Calculated properties

r2SCAN meta-GGA predicts that intermetallic YMgInAl (space group Pmmm) has an elastic shear modulus of 51.7 GPa, a Young's modulus E of 122 GPa, a Poisson ratio (ν) of 0.18, a mass per unit volume of 4.73 g/cm3, a B of 62.5 GPa and a universal elastic anisotropy (AU) of 0.13.
r2SCAN+rVV10 predicts that arsenic tritelluride (space group Pnn2) has an elastic shear modulus of 13 GPa and a Young's modulus E of 32 GPa.
r2SCAN+rVV10 predicts that Na3UGe2Se6 (space group C2/m) has a mean Bader atomic volume of sodium of 9.6 Å³, a mean Bader atomic volume of uranium of 19.8 Å³, a mean Bader atomic volume of germanium of 18.1 Å³ and a mean Bader atomic volume of selenium of 34.5 Å³.
TPSS predicts that Mn3GeSn2 (space group P6/mmm) (non-spin-polarized) has a near-Fermi-level density of states (DOS, window half-width ≈ 0.4 eV) of 1.661 states/eV per atom and an energy relative to the FM-initialized state of 412.5 meV per Mn atom.